Simulation summary

- MnGa2Se4 (manganese gallium selenide) (space group I-4, no. 82): r2SCAN and PBEsol+U second-order elastic constant C11 55.6 GPa, second-order elastic constant C12 25.5 GPa, second-order elastic constant C13 32.7 GPa, second-order elastic constant C33 59.2 GPa, second-order elastic constant C44 31.6 GPa, second-order elastic constant C66 26.4 GPa
- Gd2W4O15 (gadolinium tungsten oxide) (space group P21/c, no. 14): DFT (r2SCAN) second-order elastic constant C11 84.8 GPa, second-order elastic constant C12 32.4 GPa, second-order elastic constant C13 23.0 GPa, second-order elastic constant C22 108 GPa, second-order elastic constant C23 46.3 GPa, second-order elastic constant C33 63.2 GPa